Calculated properties

r2SCAN+rVV10 gives Bi2 La5 Ru1 (Pnma, No. 62) a field gradient Vzz (Ru) of -8.64 ×10²¹ V/m², a field gradient's asymmetry (Ru) of 0.20, a quadrupole coupling size (Ru) of 96.1 MHz, a highest NQR line (Ru) of 28.6 MHz, a field gradient Vzz (Bi) of -12.5 ×10²¹ V/m² and a field gradient's asymmetry (Bi) of 0.45.
r2SCAN gives LaCuGa3 (I4mm) a field gradient Vzz (La) of 5.90 ×10²¹ V/m², a field gradient's asymmetry (La) of 0.00, a quadrupole coupling size (La) of 29.4 MHz, a highest NQR line (La) of 6.30 MHz, a field gradient Vzz (Cu) of -0.54 ×10²¹ V/m² and a field gradient's asymmetry (Cu) of 0.00.
r2SCAN+U gives Am1 Eu1 O6 V1 Zr1 (Cm, No. 8) a field gradient Vzz (Zr) of -2.74 ×10²¹ V/m², a field gradient's asymmetry (Zr) of 0.78, a quadrupole coupling size (Zr) of 11.7 MHz, a highest NQR line (Zr) of 3.20 MHz, a field gradient Vzz (V) of 7.52 ×10²¹ V/m² and a field gradient's asymmetry (V) of 0.07.
r2SCAN predicts that Mn1 Nd1 O1 P1 (P4/nmm, No. 129) has a field gradient Vzz (Mn) of 3.02 ×10²¹ V/m², a field gradient's asymmetry (Mn) of 0.00, a quadrupole coupling size (Mn) of 24.1 MHz, a highest NQR line (Mn) of 7.23 MHz, a field gradient Vzz (P) of -1.90 ×10²¹ V/m² and a field gradient's asymmetry (P) of 0.00.